DFT results

* MnPdAuIn (F-43m): r²SCAN ħω_p (intraband, unscreened) 7.33 eV, lowest plasmon energy ħω_pl 11.28 eV, negative of the ratio of the real to the imaginary part of the permittivity at 633 nm 2.2, solar absorptance αs (opaque) 29 %, T_vis of a 10 nm film 60 %, average interband ε₂ between 800 and 2500 nm 18
* BaPt2Zn5 (Immm, orthorhombic): r²SCAN ħω_p (intraband, unscreened) 4.72 eV, lowest bare plasma energy over all polarisations 3.67 eV, lowest plasmon energy ħω_pl 10.94 eV, negative of the ratio of the real to the imaginary part of the permittivity at 633 nm 0.79, solar absorptance αs (opaque) 34 %, T_vis of a 10 nm film 35 %
* Ce2SbO2 (I4/mmm, tetragonal): r²SCAN ħω_p (intraband, unscreened) 2.57 eV, solar absorptance αs (opaque) 66 %, T_vis of a 10 nm film 52 %, average interband ε₂ between 800 and 2500 nm 8.1
* La2Pt3Zn (Fmmm, orthorhombic): r²SCAN ħω_p (intraband, unscreened) 3.46 eV, lowest bare plasma energy over all polarisations 3.18 eV, lowest plasmon energy ħω_pl 11.37 eV, solar absorptance αs (opaque) 47 %, T_vis of a 10 nm film 30 %, width of the hyperbolic region 0.00 eV
* Pd4Cu3Ag (P4/mmm, tetragonal): r²SCAN ħω_p (intraband, unscreened) 5.64 eV, lowest bare plasma energy over all polarisations 5.31 eV, negative of the ratio of the real to the imaginary part of the permittivity at 633 nm 0.42, solar absorptance αs (opaque) 37 %, T_vis of a 10 nm film 27 %, width of the hyperbolic region 0.00 eV
* PdPt2Bi (Imma): r²SCAN ħω_p (intraband, unscreened) 3.36 eV, lowest bare plasma energy over all polarisations 2.99 eV, negative of the ratio of the real to the imaginary part of the permittivity at 633 nm 0.02, solar absorptance αs (opaque) 39 %, T_vis of a 10 nm film 15 %, width of the hyperbolic region 0.00 eV
* Y2Pd6Si (R-3m, rhombohedral): r²SCAN ħω_p (intraband, unscreened) 4.51 eV, lowest bare plasma energy over all polarisations 3.55 eV, lowest plasmon energy ħω_pl 10.74 eV, solar absorptance αs (opaque) 42 %, T_vis of a 10 nm film 21 %, width of the hyperbolic region 0.00 eV
* MgCu4Zn3 (P4/mmm): r²SCAN ħω_p (intraband, unscreened) 8.96 eV, lowest bare plasma energy over all polarisations 8.77 eV, lowest plasmon energy ħω_pl 13.05 eV, negative of the ratio of the real to the imaginary part of the permittivity at 633 nm 5.2, solar absorptance αs (opaque) 19 %, T_vis of a 10 nm film 52 %
* Zr2CTe (R3m): r²SCAN ħω_p (intraband, unscreened) 2.70 eV, lowest bare plasma energy over all polarisations 2.27 eV, lowest plasmon energy ħω_pl 18.67 eV, solar absorptance αs (opaque) 53 %, T_vis of a 10 nm film 34 %, width of the hyperbolic region 0.00 eV
* YSc3Ga4 (P4/mmm): r²SCAN ħω_p (intraband, unscreened) 3.95 eV, lowest plasmon energy ħω_pl 14.19 eV, negative of the ratio of the real to the imaginary part of the permittivity at 633 nm 0.02, solar absorptance αs (opaque) 41 %, T_vis of a 10 nm film 18 %, width of the hyperbolic region 0.00 eV
* La3Pt2Ga4 (C2/m, monoclinic): r²SCAN ħω_p (intraband, unscreened) 2.68 eV, lowest bare plasma energy over all polarisations 1.89 eV, lowest plasmon energy ħω_pl 12.93 eV, negative of the ratio of the real to the imaginary part of the permittivity at 633 nm 0.13, solar absorptance αs (opaque) 43 %, T_vis of a 10 nm film 26 %
* Sr2Pt4GeSb3 (P-4m2, tetragonal): r²SCAN ħω_p (intraband, unscreened) 4.47 eV, lowest bare plasma energy over all polarisations 3.15 eV, lowest plasmon energy ħω_pl 13.94 eV, negative of the ratio of the real to the imaginary part of the permittivity at 633 nm 0.29, solar absorptance αs (opaque) 41 %, T_vis of a 10 nm film 38 %
* CaNiIr2Al4 (R-3m, rhombohedral): r²SCAN ħω_p (intraband, unscreened) 4.27 eV, lowest bare plasma energy over all polarisations 1.96 eV, lowest plasmon energy ħω_pl 17.24 eV, negative of the ratio of the real to the imaginary part of the permittivity at 633 nm 0.32, solar absorptance αs (opaque) 42 %, T_vis of a 10 nm film 31 %
* Mg2IrSn2 (C2/m): r²SCAN ħω_p (intraband, unscreened) 4.61 eV, lowest bare plasma energy over all polarisations 3.46 eV, lowest plasmon energy ħω_pl 14.63 eV, negative of the ratio of the real to the imaginary part of the permittivity at 633 nm 0.11, solar absorptance αs (opaque) 40 %, T_vis of a 10 nm film 34 %
* YSc2Zr3N6 (C2/m, monoclinic): r²SCAN ħω_p (intraband, unscreened) 6.01 eV, lowest bare plasma energy over all polarisations 5.93 eV, lowest plasmon energy ħω_pl 2.37 eV, width of the transparent region above the plasmon frequency 0.41 eV, negative of the ratio of the real to the imaginary part of the permittivity at 633 nm 4.1, solar absorptance αs (opaque) 31 %
* Pu3Co (Cmcm, orthorhombic): r²SCAN ħω_p (intraband, unscreened) 1.47 eV, lowest bare plasma energy over all polarisations 1.27 eV, lowest plasmon energy ħω_pl 12.74 eV, negative of the ratio of the real to the imaginary part of the permittivity at 633 nm 0.18, solar absorptance αs (opaque) 37 %, T_vis of a 10 nm film 18 %
* Pd3S2 (R32): r²SCAN ħω_p (intraband, unscreened) 3.22 eV, lowest bare plasma energy over all polarisations 3.17 eV, lowest plasmon energy ħω_pl 19.93 eV, negative of the ratio of the real to the imaginary part of the permittivity at 633 nm 0.30, solar absorptance αs (opaque) 40 %, T_vis of a 10 nm film 32 %
* AgIn2Ga (Amm2, orthorhombic): r²SCAN ħω_p (intraband, unscreened) 8.14 eV, lowest bare plasma energy over all polarisations 7.53 eV, lowest plasmon energy ħω_pl 11.41 eV, negative of the ratio of the real to the imaginary part of the permittivity at 633 nm 1.4, solar absorptance αs (opaque) 17 %, T_vis of a 10 nm film 16 %
* Pd4AgAu (Cmmm, orthorhombic): r²SCAN ħω_p (intraband, unscreened) 5.37 eV, lowest bare plasma energy over all polarisations 5.05 eV, negative of the ratio of the real to the imaginary part of the permittivity at 633 nm 0.63, solar absorptance αs (opaque) 31 %, T_vis of a 10 nm film 27 %, width of the hyperbolic region 0.00 eV
* Er3Pd8Sb4 (Fm-3m, cubic): r²SCAN ħω_p (intraband, unscreened) 2.53 eV, lowest plasmon energy ħω_pl 13.44 eV, solar absorptance αs (opaque) 46 %, T_vis of a 10 nm film 38 %, average interband ε₂ between 800 and 2500 nm 36
* Fe2Zn3 (I4/mmm): r²SCAN ħω_p (intraband, unscreened) 6.46 eV, lowest plasmon energy ħω_pl 14.85 eV, negative of the ratio of the real to the imaginary part of the permittivity at 633 nm 0.43, solar absorptance αs (opaque) 34 %, T_vis of a 10 nm film 30 %, width of the hyperbolic region 0.00 eV
* YMgInSn (Pmmm, orthorhombic): r²SCAN ħω_p (intraband, unscreened) 5.83 eV, lowest bare plasma energy over all polarisations 5.65 eV, lowest plasmon energy ħω_pl 12.90 eV, negative of the ratio of the real to the imaginary part of the permittivity at 633 nm 0.49, solar absorptance αs (opaque) 34 %, T_vis of a 10 nm film 21 %
* ScTl (P4/mmm, tetragonal): r²SCAN ħω_p (intraband, unscreened) 4.48 eV, lowest bare plasma energy over all polarisations 3.78 eV, lowest plasmon energy ħω_pl 11.58 eV, solar absorptance αs (opaque) 44 %, T_vis of a 10 nm film 22 %, width of the hyperbolic region 0.00 eV
* BaRh2Bi2 (P2_1/m, monoclinic): r²SCAN+rVV10 ħω_p (intraband, unscreened) 3.43 eV, lowest bare plasma energy over all polarisations 2.08 eV, lowest plasmon energy ħω_pl 10.89 eV, negative of the ratio of the real to the imaginary part of the permittivity at 633 nm 0.33, solar absorptance αs (opaque) 44 %, T_vis of a 10 nm film 40 %